When GdAsO4 (space group I41/a) is calculated with MACE-MPA-0+D3(BJ) (machine-learned potential), the unit cell volume (Z = 4) is 293.4 Å³ and the volume per atom is 12.22 Å³.
When klockmannite copper monoselenide (space group P6_3/mmc, hexagonal) is calculated with PBE+D3(BJ), the unit cell volume is 235.8 Å³ and the number of atoms in the cell is 12.